Simulation summary

formula, space group, system, method, remark, result, measured
Pb7SnTe8, Fm-3m, "(311) surface, ending in 2 Pb (out of Pb3Sn) over half a plane of Te, half a plane of Pb and 4 Te, from the bulk band edges", r2SCAN+rVV10, -, surface electron affinity 3.40 eV, -
PdCu₂In₂, R-3m, -, r2SCAN+D3(BJ), -, formation energy -0.16 eV/atom, -
Cu₂O, Fm-3m, -, DFT (LDA), -, lowest optical phonon at the zone centre (negative if imaginary) -294.1 cm⁻¹, -
CaCuIn3, Pnma, -, DFT-r2SCAN, -, field gradient Vzz (Ca) 0.91 ×10²¹ V/m²; field gradient's asymmetry (Ca) 0.85; quadrupole coupling size (Ca) 0.898 MHz; highest NQR line (Ca) 0.177 MHz; field gradient Vzz (Cu) -0.76 ×10²¹ V/m²; field gradient's asymmetry (Cu) 0.29, -
Ag4Co3IrTe8, R-3m, -, PBEsol+DMFT, -, largest lasting moment of a d shell in the paramagnet 0.133 μB; largest instantaneous moment of a d shell 1.314 μB; mass enhancement of the quasiparticles 1.159, -
MgZr2Cu6, P6/mmm, -, DFT-r2SCAN, -, reflectance (450 nm) 53 %; reflectance (550 nm) 56 %; reflectance (633 nm) 65 %; reflectance (650 nm) 67 %, -
sulvanite-type Cu₃VTe₄, -, "temperature: 300, mass of: V, mass: 181.0", "Boltzmann equation in r2SCAN, with V's mass set to 181", -, "mean lattice thermal conductivity at 300 K by the Boltzmann equation in r2SCAN, with one element's mass changed 5.82 W/(m K); lattice thermal conductivity in its best direction at 300 K by the Boltzmann equation in r2SCAN, with one element's mass changed 5.82 W/(m K); lattice thermal conductivity in its worst direction at 300 K by the Boltzmann equation in r2SCAN, with one element's mass changed 5.82 W/(m K); ratio of the best direction's lattice thermal conductivity to the worst's at 300 K by the Boltzmann equation in r2SCAN, with one element's mass changed 1.00; mean lattice thermal conductivity with one isotope of each element at 300 K by the Boltzmann equation in r2SCAN, with one element's mass changed 5.89 W/(m K); mean width of the phonons, as a share of their frequency, at 300 K by the Boltzmann equation in r2SCAN, with one element's mass changed 1.10 %", -
Mg4YPt5, P4/mmm, "(101) surface, 9.8 Å film", DFT-PBEsol, -, surface energy 1.69 J/m2, -
BaCaCoWO₆, F-43m, -, DFT (LDA), -, calculated band gap 0.00 eV, -
CaAg₂S₂, P-3m1, electrons in the conduction band, r2SCAN + SOC, -, Seebeck coefficient at 600 K (doping 1e+18 per cm³) -388 μV/K; Seebeck coefficient at 600 K (doping 1e+19 per cm³) -201 μV/K; Seebeck coefficient at 600 K (doping 1e+20 per cm³) -68 μV/K, -
LaIrAuAl₅, Imm2, -, DFT-r2SCAN, -, interband ε2 (0.5 eV) 41; interband ε2 (0.75 eV) 32; interband ε2 (1 eV) 34; interband ε2 (1.25 eV) 26; interband ε2 (1.5 eV) 23; interband ε2 (2 eV) 23, -
ordered Ga₀.₂Al₀.₈Sb, Imm2, -, DFT-HSE06, -, calculated band gap 1.60 eV, "Ga0.2Al0.8Sb (alloy, F-43m): band gap = 1.49 eV (300 K, cast ingot, p-type 8.6e17 to 2.8e18 cm-3, optical)"
Nb2InC MAX phase, P63/mmc, -, DFT-r2SCAN, -, plasma frequency 4.19 eV; rms Fermi velocity 4.99 ×10⁵ m/s; resistivity times mean free path 15.0 ×10⁻¹⁶ Ω m²; lowest plasma frequency 3.04 eV; highest plasma frequency 4.66 eV; resistivity times mean free path along best axis 12.7 ×10⁻¹⁶ Ω m², -
C16H18ClNO3, P21, -, r2SCAN+rVV10, -, mean Bader charge (C) 0.14 e; mean Bader charge (H) 0.16 e; mean Bader charge (O) -1.25 e; mean Bader charge (N) -1.19 e; mean Bader charge (Cl) -0.27 e, -
InCr₂F₆, C2, 300 K, r2SCAN+U, -, median speed (heat carriers along the worst direction) 1.1 km/s; median lifetime (heat carriers along the worst direction) 2.9 ps, -
CaMnN₂, Pnma, -, DFT-r2SCAN, -, shear modulus 53.0 GPa; Young's modulus 134 GPa; Poisson ratio 0.26; density 4.02 g/cm³; hydrostatic bulk modulus 93.3 GPa; universal anisotropy index 0.28, -
sulvanite-type Cu3TaS4, P-43m, interstitial Ta, r2SCAN with HSE06 band edges, -, transition level above valence band (0/-1) 2.69 eV; transition level below conduction band (0/-1) 0.23 eV, -
3R-TaS2, R3m, -1% uniaxial strain along [1-100], vdW-DF-C09, -, density of states within about 0.2 eV of the Fermi level 0.773 states/eV per atom; mean Fermi velocity 2.636 10⁵ m/s, -
"Au(111) grown on CdP₂(100), coincidence cell 2", -, -, r2SCAN+rVV10, -, shortest distance across 2.39 Å; interface dipole 0.976 eV, -
CaGa₂Al₂, I4/mmm, -, DFT-r2SCAN, -, field gradient Vzz (Ca) 0.69 ×10²¹ V/m²; field gradient's asymmetry (Ca) 0.00; quadrupole coupling size (Ca) 0.679 MHz; highest NQR line (Ca) 0.146 MHz; field gradient Vzz (Ga) 0.22 ×10²¹ V/m²; field gradient's asymmetry (Ga) 0.00, -
Sc₂AlN₃, C2/m, at the lattice parameters of Sc₂GaN₃, DFT-r2SCAN, -, lowest optical phonon at the zone centre (negative if imaginary) -83.50 cm⁻¹, -
Lu₂Mn₁₂P₇, P-6, -, DFT-r2SCAN, -, states at the Fermi level per eV per atom of its element (Lu 5d) 0.46; states at the Fermi level per eV per atom of its element (Lu 4f) 0.004; states at the Fermi level per eV per atom of its element (Mn 3d) 0.73; states at the Fermi level per eV per atom of its element (P 3p) 0.11, -
Na₂CdHfSe₂Te₂, Fmm2, -, DFT-HSE06, -, lowest optical phonon at the zone centre (negative if imaginary) 37.38 cm⁻¹, -
Pd₅Sn, R32, -, PET-OMat-S (machine-learned potential), -, lowest optical phonon at the zone centre (negative if imaginary) 63.84 cm⁻¹, -
SiC, P63mc, at 300 K, DFT-r2SCAN, -, frequency below which heat is carried (50%) 185 cm-1; frequency below which heat is carried (90%) 350 cm-1, -
ordered SnCdSe₀.₂₅S₀.₂₅Te₁.₅, P-1, at the lattice parameters of Sn₄Ge₄SeSTe₆, DFT-HSE06, -, calculated band gap 0.00 eV, -
Mg₅Al₂, C2/m, -, DFT-r2SCAN, -, width of hyperbolic range 0.00 eV; mean interband ε2 from 800 to 2500 nm 67, -
CoCrSe₃, Cmc2₁, -, DFT-r2SCAN, -, field gradient Vzz (Co) 2.99 ×10²¹ V/m²; field gradient's asymmetry (Co) 0.53; quadrupole coupling size (Co) 30.3 MHz; highest NQR line (Co) 6.32 MHz; field gradient Vzz (Cr) 0.81 ×10²¹ V/m²; field gradient's asymmetry (Cr) 0.21, -
Sc₂Zn₁₆In, R3m, -, DFT-r2SCAN, -, colour CIELAB (L*) 82; colour CIELAB (a*) 0.00; colour CIELAB (b*) -5; colour CIELAB (C*) 5, -
Ba₂MnTe₂F₂, P-4m2, -, r2SCAN+rVV10, -, energy above hull 0.0 meV/atom; cohesive energy 4.71 eV/atom; density 5.48 g/cm³; formation energy with spin-orbit coupling -2.603 eV/atom, -
MoMn₃AlAs₄, Cmc2₁, -, r2SCAN+rVV10, the magnetic order is undecided, largest atomic moment 3.82 μB; magnetisation 0.80 T; size of the spin polarisation at Fermi level 14 %, -
tetragonal BaTiO₃(100) grown on SnF₃(100), -, -, r2SCAN+rVV10, -, work of separation 0.96 J/m²; shortest distance across 1.95 Å, -